r2SCAN+U predicts that Fe22Ca2O33 in P1, #1 has a calculated least direct gap of 0.69 eV.
r2SCAN meta-GGA predicts that InRh6Ti5 in P2/m, #10 has a bulk modulus of 197 GPa.
r2SCAN+rVV10 predicts that ReLiNaBr6 in P-31c, #163 has an energy above hull of 20 meV/atom, a cohesive energy of 3.19 eV/atom, a density of 4.76 g/cm³ and a formation energy with spin-orbit coupling of -1.000 eV/atom.
r2SCAN+rVV10 with HSE06 band edges gives Se on Sb's site in CdGaSbSe in R3m (in the growth that favours it most) a formation energy with Fermi level at valence band top (charge +1) of 0.07 eV and a formation energy with Fermi level at valence band top (charge 0) of 1.02 eV.